Calculated properties

PdAgGa<sub>4</sub> (Fddd, No. 70) was studied in r2SCAN, where its field gradient Vzz (Pd) equals 4.13 ×10²¹ V/m², its field gradient's asymmetry (Pd) equals 0.00, its quadrupole coupling size (Pd) equals 65.9 MHz, its highest NQR line (Pd) equals 19.8 MHz, its field gradient Vzz (Ag) equals 6.94 ×10²¹ V/m² and its field gradient's asymmetry (Ag) equals 0.13.
trirutile LiFe<sub>2</sub>F<sub>6</sub> (P4<sub>2</sub>nm, No. 102) was studied in r2SCAN+U, where its bulk modulus equals 80 GPa.
Within r2SCAN with HSE06 band edges, a vacancy on the bismuth sublattice in Bi<sub>2</sub>Te<sub>2</sub>O<sub>5</sub>(TeO<sub>3</sub>)<sub>2</sub> (P2<sub>1</sub>/c, No. 14) (site 4e, (x, y, z) = (0.14, 0.12, 0.08), μ limit with the lowest defect E<sub>form</sub>) is found to have a formation energy with Fermi level at valence band top (charge +3) of 1.94 eV, a formation energy with Fermi level at valence band top (charge +2) of 1.57 eV, a formation energy with Fermi level at valence band top (charge +1) of 2.44 eV, a formation energy with Fermi level at valence band top (charge 0) of 3.88 eV, a formation energy with Fermi level at valence band top (charge -1) of 4.81 eV and a formation energy with Fermi level at valence band top (charge -2) of 6.62 eV.
ZnGa<sub>2</sub>Se<sub>3</sub>S (P1, No. 1) (T/K = 300) was studied in r2SCAN, where its median free path (heat carriers) equals 130 nm, its median speed (heat carriers) equals 2.3 km/s and its median lifetime (heat carriers) equals 49 ps.
Within r2SCAN, the vacancy–fluorine complex (V<sub>In</sub>–F<sub>i</sub>) in bixbyite In<sub>2</sub>O<sub>3</sub> (remark: v_In–F_i(-2) can rearrange into a lower defect; the host may rearrange around v_In–F_i(-2); v_In–F_i(-4) may not be converged; v_In–F_i can rearrange into a lower defect; at or just beyond a band edge in HSE06) is found to have a transition level above valence band (-2/-4) of 1.91 eV.
(PH<sub>2</sub>F<sub>2</sub>)(BF<sub>4</sub>) (P1, No. 1) was studied in HSE06, where its calculated least direct gap equals 8.70 eV.
Ga<sub>2</sub>Te<sub>3</sub> (Imm2, No. 44) was studied in r2SCAN with spin–orbit coupling (remark: The undoped crystal's own electrons and holes change the coefficient by 10 μV/K or more up to 10¹⁸ per cm³ at 600 K and up to 10¹⁹ at 900 K, and the second set's often at heavier doping and lower temperature too. Those values, of which some even have their sign reversed, hang on the gap, and on giving electrons and holes the same relaxation time. r2SCAN usually makes a gap too narrow. HSE06 gives these bands a gap of 0.92 eV), where its undoped carriers of each sign (300 K) equals 7.9e+14 per cm³, its undoped carriers of each sign (600 K) equals 4.7e+17 per cm³ and its undoped carriers of each sign (900 K) equals 5.3e+18 per cm³.
RbLuBeF6 (P21/m) was studied in r2SCAN, where its isochoric specific heat at 298 K equals 0.474 J/(g K).
ordered Hg<sub>0.4</sub>Zn<sub>0.6</sub>Se<sub>0.6</sub>Te<sub>0.4</sub> (Cm, No. 8) was studied in HSE06, where its energy of formation equals -0.6 eV per atom.
Within r2SCAN, BiPdIrO<sub>6</sub> (P4<sub>2</sub>nm, No. 102) is found to have a sizes of spin moments (with spin-orbit coupling, Ir) of 0.45 μB and a net spin moment (with spin-orbit coupling) of 1.26 μB per formula unit.
Mg<sub>6</sub>Pt<sub>2</sub>Au (P-3m1, No. 164) was studied in r2SCAN, where its reflectance (450 nm) equals 64 %, its reflectance (550 nm) equals 70 %, its reflectance (633 nm) equals 75 % and its reflectance (650 nm) equals 75 %.
Am2O2(CO3) (Cmcm) was studied in r2SCAN, where its electrons per atom (filled shells, O 2p) equals 4.7 and its band centre from the valence band top (filled shells, O 2p) equals -4.73 eV.
Within r2SCAN+rVV10 shifted to the HSE06 gap, Ag<sub>6</sub>BrCl<sub>5</sub> (P3m1, No. 156) is found to have a refractive index at long wavelengths of 1.96, an electronic permittivity of 3.86, a refractive index at 589 nm of 2.04, a birefringence at long wavelengths of 0.038, a birefringence at 589 nm of 0.065 and an onset of direct absorption at 1 per μm of 2.54 eV.
CaAgAsO<sub>4</sub> (Cmcm, No. 63) was studied in HSE06, where its calculated band gap equals 3.1 eV.
Within rSCAN, Li<sub>2</sub>MgSnS<sub>4</sub> (I-4, No. 82) is found to have a mean electron mass of 0.44 electron masses.
Within r2SCAN, the (01-12) surface of Ti4C3O (R-3m) (ending in half a plane of Ti over half a plane of C, half a plane of Ti and CO) is found to have a surface energy of 2.4 J/m².